Computed values

Crystal, Symmetry, Theory, Hole effective mass mh* harmonically averaged over directions [m_0]
Pb2ZrTiO6, P4/mmm, mBJ, 0.553